Calculations on Sr3CaTe4 [Cmmm, orthorhombic] with r2SCAN+rVV10 (remark: without LO-TO splitting) yield a top zone-centre optical mode of 181 1/cm.
Calculations on BaInAs [P3m1, trigonal] with r2SCAN+rVV10 shifted to the HSE06 gap yield a computed absorption threshold measured from the band-gap energy of 0.18 eV, a threshold energy for direct absorption of 10 per micrometer of 1.36 eV, a direct contribution to the absorption coefficient at 589 nm of 36 per μm and a maximum theoretical PV efficiency for a 0.5-micrometer-thick absorber (direct absorption only) of 22.7 %.
Calculations on Ba2Sr2CaO5 [Cm, monoclinic] with LDA yield an enthalpy of formation of -2.9 eV per atom.
Calculations on PdAu6Zn5 [Cmmm, orthorhombic] with r²SCAN yield a R at λ = 450 nm of 59 %, a R at λ = 550 nm of 62 %, a R at λ = 633 nm of 73 % and a R at λ = 650 nm of 76 %.